Computed values

We ran r2SCAN+U on the (0 1 0) surface of Ba₂FeO₄ (P2₁/c) (BaO-terminated, with BaO beneath) and found that its position of filled surface states above the valence band edge is 0.23 eV and its mean tensile surface stress (τ11 + τ22)/2 is 0.1 N/m.

We ran r2SCAN on Nb₂V₅Cu₃ (Amm2) and found that its density is 7.54 g cm⁻³, its ΔE vs. competing phases is 65 meV per atom, its E_coh is 4.76 eV atom⁻¹ and its density of states at the Fermi level is 0.84 per eV per atom.

When Hf₃Zr₅S₄ (Cm) is calculated with PBEsol, the bulk modulus B0 is 134 GPa.

We ran HSE06 on CrPt₂Al (P4/mmm) and found that its net spin moment is 0.00 μB/atom.